Computed values

formula, symmetry, system, theory, average Mössbauer isomer shift (IS) referenced to InSb [mm/s]
InSbS, Cm, 121Sb Mössbauer spectrum, r2SCAN+rVV10, -1.77
Sb4PTe7, P-3m1, 121Sb Mössbauer spectroscopy, r2SCAN+rVV10, -5.60
Gd3Sb5O12, I-43m, 121Sb Mössbauer spectroscopy, r2SCAN, -2.86
La6BiSb5, C2/m, 121Sb Mössbauer spectroscopy, r2SCAN+rVV10, 1.06